| Formula | Space group | Case | Functional | Remark | Result |
|---|---|---|---|---|---|
| Ba3ZnPtO6 | R-3c | Zn on Ba's site | r2SCAN with HSE06 band edges | further charges may be stable | unpaired-electron count n$_{unp}$ at a net charge of +1 1; unpaired-electron count n$_{unp}$ at a net charge of 0 0.00 |
| SrAuP | P6$_3$/mmc | - | DFT-r2SCAN | - | magnetic moment per atom 0.0 μB/atom |
| NbNi$_2$Ru | P4/mmm | - | DFT-r2SCAN | - | Im ε$_{inter}$ at ħω = 3 eV 25; Im ε$_{inter}$ at ħω = 5 eV 10 |
| Au(110) (Fm$\bar{3}$m)/RbHoS$_2$(10$\bar{1}$4) (R$\bar{3}$m) stack | - | - | r2SCAN+rVV10 | this method failed a lab check: work of separation | W$_{sep}$ 1.14 J/m2 |
| K6AuBr5 | C2/m | - | r2SCAN+rVV10 | - | distance between the nearest potassium and bromine atoms 3.25 Å; distance between the nearest potassium and gold atoms 3.30 Å |
| (Zn$_x$Mg$_{1-x}$)$_2$PN$_3$ (x = 0.625) | Cmc2$_1$ | randomly substituted solid solution | DFT-HSE06 | - | computed electronic band gap 4.5 eV |
| MnRhGa$_2$ | P4/mmm | - | DFT-r2SCAN | - | magnetic moment per atom 0.0 μB/atom |
| Zr$_7$TaN$_8$ | P$\bar{6}$m2 | - | r2SCAN with the coupling to phonons | - | r2SCAN Sommerfeld coefficient 12.50 mJ/(mol K²) |
| Ti$_5$AgSn$_3$ | P6$_3$/mcm | - | DFT-r2SCAN | - | plasma frequency 2.40 eV; rms Fermi velocity ⟨v_F²⟩^(1/2) 2.56 ×10⁵ m/s; ρλ 23.6 ×10⁻¹⁶ Ω m²; minimum plasma frequency 1.62 eV; max. plasma freq. 3.46 eV; ρλ product along the best axis 11.9 ×10⁻¹⁶ Ω m² |
| Mg2Pt2In | P4/mbm | - | DFT-r2SCAN | - | volume per atom 18 Å^3/atom |
| Cd3ZnSe3Te | Pm | -0.8% biaxial strain in the (010) plane | Stillinger-Weber (force field) | - | strain energy E$_s$ 1.174 meV atom⁻¹; mean in-plane stress σ$_∥$ (positive = tensile) -0.853 GPa |
| Cs$_2$PdH$_4$ | P4$_2$/mnm | - | r2SCAN+rVV10 | - | ΔE$_{hull}$ 0.0 meV atom⁻¹; atomisation energy per atom 2.54 eV per atom; density ρ 3.79 g/cm³ |
| RbZnP | P4/nmm | - | DFT-PBEsol | - | volume per atom 24 Å^3/atom |
| Mn$_2$InO$_5$ | Cmcm | - | r2SCAN+U | - | manganese electric field gradient (V$_{zz}$) 3.66 ×10²¹ V/m²; η$_Q$(Mn) 0.56; magnitude of C$_Q$(Mn) 29.2 MHz; highest NQR transition frequency for Mn 8.31 MHz; indium electric field gradient (V$_{zz}$) -3.41 ×10²¹ V/m²; η$_Q$(In) 0.30 |
| MnSbS$_2$ | P2/c | - | DFT-r2SCAN | - | distance between the nearest manganese and sulfur atoms 2.35 Å; distance between the nearest antimony and sulfur atoms 2.74 Å |
| SrYAgSe$_3$ | Cmcm | positive charge carriers (holes) | r2SCAN + spin-orbit coupling | - | thermopower S with 1e+18 carriers/cm³ at 600 K 583 μV K⁻¹; thermopower S with 1e+19 carriers/cm³ at 600 K 388 μV K⁻¹; thermopower S with 1e+20 carriers/cm³ at 600 K 210 μV K⁻¹; thermopower S with 1e+21 carriers/cm³ at 600 K 78 μV K⁻¹ |